r²SCAN+rVV10 run on K2TlDyI6 (R3, #146) finished: effective mass of electrons in the (001) plane = 1.0 mₑ, electron m* (∥ c) = 0.87 mₑ
r2SCAN run on CoSc2IO8 (Cmmm, #65) finished: me* along a = 12 mₑ, electron m* (∥ c) = 14 mₑ
r²SCAN+rVV10 run on C15H16N2O3 (P-1, #2) finished: me* at 4° from a = 2.7 mₑ, electron effective mass at 24° from the b axis = 7.3 mₑ, electron effective mass at 14° from [111] = 38 mₑ
r²SCAN+rVV10 run on Sr2SeBr2 (R-3m) finished: effective mass of electrons in the (001) plane = 0.52 mₑ, electron m* (∥ c) = 2.7 mₑ
r²SCAN+U run on UPuO4 (R-3m) finished: effective mass of electrons in the (001) plane = 5.3 mₑ, electron m* (∥ c) = 10 mₑ
r2SCAN run on Li3Ca2PaS6 (C2/m) finished: me*[010] = 24 mₑ, me* at 12° from a = 25 mₑ, electron effective mass along a direction 12° from the reciprocal axis c* = 48 mₑ
r²SCAN+U run on Ag2ZnCoF6 (P21/c) finished: me* at 2° from a = 0.45 mₑ, effective electron mass m*e (⊥ to that direction) = 0.46 mₑ
r²SCAN+U run on La2MnSnO6 (R-3) finished: effective mass of electrons in the (001) plane = 0.85 mₑ, electron m* (∥ c) = 0.52 mₑ
r²SCAN+U run on LiFeGe2O6 (C2/c, #15) finished: me* at 4° from a = 14 mₑ, me*[010] = 19 mₑ
r²SCAN+rVV10 run on Ca4SiBr4 (C2/m, #12) finished: me*[010] = 0.35 mₑ, me* at 14° from a = 0.56 mₑ, electron effective mass along a direction 14° from the reciprocal axis c* = 0.83 mₑ
r²SCAN+U run on Gd2NiO4 (I4/mmm, #139) finished: effective mass of electrons in the (001) plane = 0.61 mₑ, electron m* (∥ c) = 0.84 mₑ
r²SCAN+rVV10 run on C30H22N2 (P-1, #2) finished: conduction-band effective mass at 14° from the c axis = 2.5 mₑ, me* at 26° from a = 16 mₑ, me* at 20° from the (010) plane normal = 28 mₑ
r2SCAN run on ScNbO4 (C2/m, #12) finished: me*[010] = 0.66 mₑ, electron effective mass along a direction 29° from the reciprocal axis c* = 1.2 mₑ, me* at 29° from a = 2.3 mₑ
r²SCAN+rVV10 run on OsO3F2 (P21/c, #14) finished: electron effective mass at 23° from [101] = 2.1 mₑ, me*[010] = 4.0 mₑ, electron effective mass at 20° from [10−1] = 18 mₑ
r2SCAN run on Sc2(SeO3)(SeO4)(TeO3) (P21/c, #14) finished: electron effective mass at 5° from [101] = 3.7 mₑ, me*[010] = 4.3 mₑ, me* at 24° from a = 15 mₑ
r²SCAN+rVV10 run on In2SbP (I-42d, #122) finished: effective mass of electrons in the (001) plane = 0.047 mₑ, electron m* (∥ c) = 0.042 mₑ